La-Y-Ag-Al compound LaY2Ag6Al6 (Fmmm, #69) by PET-OMat-S (machine-learned potential) -> cell volume 1248 Å³, number of formula units Z 4, volume per atom 20.80 Å³